Q: What does r2SCAN meta-GGA give for Zr6Ta2C7 (space group Fm-3m)?
A: The ΔEf is -0.88 eV per atom.

Task: estimate the r2SCAN meta-GGA result for Hf4Zn3Ga (space group No. 25).
Answer: lightness in the CIE L*a*b* color space 71, a* (CIELAB colour) 3, CIE b* 6 and chroma in the CIE L*a*b* colour space 7

Task: estimate the DFT (PBEsol) result for the neutral point defect V_Ga in MgZn6Ga2 (space group No. 71) (calculated in a cell of 27 atoms).
Answer: density of states within about 0.4 eV of the Fermi energy 0.317 states/eV per atom

Q: What does r2SCAN meta-GGA give for Sc6Fe2Bi (space group No. 71)?
A: The D(EF) with spin-orbit interaction is 0.63 per eV per atom.

Task: estimate the r2SCAN meta-GGA result for La2IrPt3Ga4 (space group P-4m2).
Answer: D(EF) with spin-orbit interaction 0.57 per eV per atom

Task: estimate the r2SCAN with HSE06 band edges result for interstitial H in Na14Cd2O9 (space group P-3) (in the growth that favours it most).
Answer: defect formation energy at mid-gap -0.08 eV

Task: estimate the r2SCAN meta-GGA result for KNa2Tl3F6 (space group No. 12).
Answer: energy above hull (E_hull) 55 meV/atom, cohesive energy (E_coh) 3.57 eV per atom, calculated density 6.30 g/cm^3 and E_form (SOC) -2.316 eV per atom

Q: What does r2SCAN meta-GGA give for Zr substituting for Mo at the Mo(110)/4H-SiC(0001) interface (areal density 0.61 × 10¹⁴ cm⁻²) (remark: the contact is strongly strained; an idealized interface; this method failed its lab check on Si and Ge)?
A: The E_seg (from bulk Mo) is -1.13 eV.